Computed values

Task: estimate the r2SCAN+rVV10 result for Pt3Te4 (0001) [R-3m] grown on CoGa (111) [Pm-3m].
Answer: W_sep 2.31 J m-2, minimum distance across the interface d_min 2.65 Å and work function of Pt3Te4 minus that of CoGa 0.258 eV

Q: What does r2SCAN meta-GGA give for CsCuAs (space group C2/m)?
A: The length of lattice vector a is 14.09 Å, the b is 4.168 Å, the unit cell dimension c is 6.750 Å, the mass density is 4.781 g cm⁻³ and the angle β between the conventional lattice vectors a and c is 107.9 deg.

Task: estimate the r2SCAN meta-GGA result for Ag2InAl (space group Pmm2, No. 25).
Answer: 400–700 nm absorption cross section per volume of a sphere in water in the small-particle limit 10 μm²/μm³ and 700–1350 nm absorption cross section per volume of a sphere in water in the small-particle limit 2.5 μm²/μm³

Q: What does r2SCAN meta-GGA give for MgZr2Nb (space group P4/mmm)?
A: The magnetization M is 0.00 μB/atom.

Task: estimate the DFT-LDA result for KMgBi (space group P4/nmm) (at 8 GPa).
Answer: minimum optical phonon frequency ω_min at the Γ point (imaginary modes negative) 59.13 cm-1

Q: What does r2SCAN meta-GGA give for Ba4Ag2Au5 (space group P2/m, No. 10)?
A: The R at λ = 450 nm is 41 %, the R at λ = 550 nm is 46 %, the R at λ = 633 nm is 46 % and the R at λ = 650 nm is 46 %.

Q: What does HSE06 hybrid DFT give for Gd2Cl3 (space group C2/m, No. 12) (temperature: 300) (remark: without scattering by spins)?
A: The HSE06 BTE lattice thermal conductivity κL in the best-conducting direction at 300 K is 4.85 W/m-K, the average isotopically pure lattice thermal conductivity at 300 K (BTE, HSE06) is 2.79 W/m-K, the κL along a at 300 K (HSE06, BTE) is 0.98 W/m-K, the HSE06-BTE κl ∥ b at 300 K is 4.85 W/m-K and the c-axis κl at T = 300 K obtained by solving the BTE at the HSE06 level is 1.57 W/m-K.

Q: What does HSE06 hybrid DFT give for (H3O)K(HSO4)2 (space group P2_1/c, No. 14)?
A: The calculated direct gap Eg^dir is 7.54 eV and the bandgap calculated with spin–orbit coupling (SOC) is 7.54 eV.

Q: What does r2SCAN meta-GGA give for RhIrPt2 (space group P4mm, No. 99)?
A: The L* is 91, the CIELAB a* (+ red, − green) is 0.00, the b* coordinate in CIELAB colour space is 2 and the chroma (C*ab) is 2.

Q: What does r2SCAN+rVV10 give for a-Ge29Sb19Te23Se29 (at.%) (remark: a learned potential made the glass; this method failed its lab check; its conductivities tend to be low)?
A: The thermal conductivity (Allen-Feldman, 100 K) is 0.146 W/m-K, the thermal conductivity (Allen-Feldman, 150 K) is 0.153 W/m-K, the thermal conductivity (Allen-Feldman, 200 K) is 0.156 W/m-K, the thermal conductivity (Allen-Feldman, 250 K) is 0.157 W/m-K, the thermal conductivity (Allen-Feldman, 400 K) is 0.159 W/m-K and the thermal conductivity (Allen-Feldman, 500 K) is 0.159 W/m-K.

Q: What does r2SCAN+rVV10 give for Cmce P(010) on P4mm BaTiO3(110)?
A: The W_sep is 0.267 J m-2, the minimum distance across the interface d_min is 1.67 Å and the interfacial dipole shift is 1.05 eV.

Q: What does r2SCAN meta-GGA give for BaPd6Ga12 (space group R-3m, No. 166)?
A: The NN Pd–Ga separation is 2.51 Å and the NN Ba–Ga separation is 3.34 Å.

Task: estimate the r2SCAN meta-GGA result for Sr2Ir4InGe3 (space group P-4m2, No. 115).
Answer: main component Vzz of the EFG tensor at Sr 2.71 ×10²¹ V/m², EFG asymmetry (Sr) 0.02, modulus of the strontium nuclear quadrupole coupling e²Qq/h 20.0 MHz, highest Sr NQR frequency 3.33 MHz, main component Vzz of the EFG tensor at In -4.73 ×10²¹ V/m² and EFG asymmetry (In) 0.00

Q: What does r2SCAN meta-GGA give for Li2MgPdO4 (space group P2/m)?
A: The convex hull distance ΔE_hull is 30 meV atom⁻¹, the cohesive energy is 4.34 eV/atom and the mass density is 4.73 g cm⁻³.

Q: What does HSE06 hybrid DFT give for Ag6(AsF6)F6 (space group R-3, No. 148)?
A: The calculated energy gap for one spin direction is 2.88 eV.

Q: What does r2SCAN with HSE06 band edges give for an aluminum-for-zinc substitution in ZnAu2F8 (space group P2_1/c, No. 14) (remark: further charges may be stable)?
A: The zero-phonon line (ZPL) for hole capture at q = 0 is 2.68 eV, the lattice relaxation energy for hole capture by the 0 charge state is 0.32 eV, the mean energy of the phonons coupled to hole capture by a centre of charge 0 is 66 meV, the lower-bound estimate of the Huang–Rhys parameter S for hole trapping in charge state 0 is 4.9, the classical activation barrier to radiationless hole capture at a centre of charge 0 is 4.32 eV and the luminescence band maximum for radiative capture of a hole by the defect with charge 0 is 2.36 eV.